Simulation summary

MgZrCoIn in F-43m, No. 216 by PBEsol -> unit cell volume (Z = 4) 265.5 Å³, volume per atom 16.59 Å³
Zr₄Al in I4/m, No. 87 by r2SCAN -> unit cell volume (10 atoms) 216.7 Å³
Re₂SeS₃ in P-1, No. 2 by vdW-DF-cx -> unit cell volume 226.1 Å³, number of formula units Z 2
B₄N₂AsP in Pm, No. 6 by GFN1-xTB (tight binding) -> unit cell volume 74.99 Å³, number of formula units Z 1
Hf₂VSSe₅ in P3m1, No. 156 by rev-vdW-DF2 -> unit cell volume 204.1 Å³, number of formula units Z 1, volume per atom 22.68 Å³
CuGaOS in P21/c by r2SCAN -> unit cell volume (16 atoms) 268.0 Å³
Mo₂RhCo in P4/mmm, No. 123 by vdW-DF-cx -> unit cell volume (Z = 1) 54.25 Å³
LaScRu in P4/nmm, No. 129 by MS-B86bl -> unit cell volume 141.4 Å³, number of atoms in the cell 6, volume per atom 23.56 Å³
Co2PtCu4Al3 in P3m1 by MACE-MPA-0 (machine-learned potential) -> unit cell volume 142.6 Å³, number of formula units Z 1, volume per atom 14.26 Å³
CoNiTe₄ in C2/m, No. 12 by PBEsol -> unit cell volume (12 atoms) 260.6 Å³
L12 FePd3 in Pm-3m by PET-OMat-S (machine-learned potential) -> unit cell volume 58.76 Å³, number of atoms in the cell 4
NaIn₃P₂S₂ in P-4m2, No. 115 by r²SCAN+D3(BJ) -> unit cell volume 207.3 Å³, number of atoms in the cell 8